DFT results

r²SCAN run on Al4CuAu3La2 [P-4m2, #115] finished: unit cell volume (10 atoms) = 203.3 Å³
PBE+D3 run on In3P2As [P3m1, #156] finished: unit cell volume (12 atoms) = 322.4 Å³, volume per atom = 26.87 Å³
r²SCAN run on Ga2Fe3Te3 [P-3m1, #164] finished: unit cell volume = 374.2 Å³, number of atoms in the cell = 16, volume per atom = 23.39 Å³
r²SCAN run on Sb4Te3 [R-3m, #166] finished: unit cell volume (hexagonal axes) = 700.0 Å³, number of atoms in the cell = 21